Within r2SCAN+U, CrBiF8 (No. 15) is found to have a density of 4.00 g/cm^3 and a decomposition energy (negative if stable) of 68 meV atom⁻¹.

Cd2AsI (No. 156) was studied in PET-OMAD-S+D3(BJ) (machine-learned potential), where its softest optical mode frequency at q = 0 (negative if unstable) equals 35.92 1/cm.

Within r2SCAN meta-GGA, Ag3TaBa2P4 (No. 134) is found to have a density of 6.42 g/cm^3, a decomposition energy (negative if stable) of 15 meV atom⁻¹, a cohesive energy of 4.17 eV per atom and an electronic DOS g(E_F) of 0.01 per eV per atom.

CsCl-type InLa (No. 221) was studied in r2SCAN meta-GGA, where its atomic volume equals 31 Å³/atom.

Within r2SCAN meta-GGA, sodium orthovanadate (No. 161) is found to have a magnetization M of 0.0 μB per atom.

Within DFT (PBEsol), lithium bifluoride (No. 166) is found to have an elastic stiffness coefficient c33 of 212.1 GPa, an elastic stiffness coefficient c44 of 6.90 GPa and a Hill-averaged Poisson ratio of 0.335.

Within r2SCAN+rVV10, NaRbTe3 (No. 36) is found to have a bulk modulus B_0 of 17 GPa.

Within PBEsol with the coupling to phonons, OsRuLu4 (No. 65) is found to have an electronic specific heat coefficient γ of 6.17 mJ/(mol K²).

Within WC, CdSnSe2 (P-4m2) (on the lattice of CdZnSe2) (remark: doubtful) is found to have a mean density of states in a window of roughly ±0.2 eV centred on E_F of 0.282 states/eV per atom.

CaAg (Cmcm) was studied in r2SCAN meta-GGA, where its density equals 4.58 g/cm^3, its decomposition energy (negative if stable) equals -31 meV atom⁻¹, its cohesive energy equals 2.78 eV per atom and its electronic DOS g(E_F) equals 0.62 per eV per atom.

TiAlCsO4 (No. 160) was studied in r2SCAN meta-GGA, where its magnetization M equals 0.0 μB per atom.

Within r2SCAN meta-GGA, SnPbPd3S2 (No. 166) is found to have an E_form of -0.5 eV per atom.

Within r2SCAN, of the electrons alone, at long wavelengths, La2ZnSi3O10 (P-1) is found to have a n of 1.886 and a Δn of 0.078.

BeY2LuB5 (No. 38) (compare: mixture) was studied in PBE against the same mixture, where its formation energy from competing phases (GGA-PBE) equals 63 meV atom⁻¹.

TaNiAs (Pnma) was studied in r2SCAN meta-GGA, where its bulk modulus B_0 equals 208 GPa.

Ga2PtYb (No. 63) was studied in r2SCAN meta-GGA, where its density equals 11.50 g/cm^3, its decomposition energy (negative if stable) equals -12 meV atom⁻¹, its cohesive energy equals 4.26 eV per atom and its electronic DOS g(E_F) equals 0.92 per eV per atom.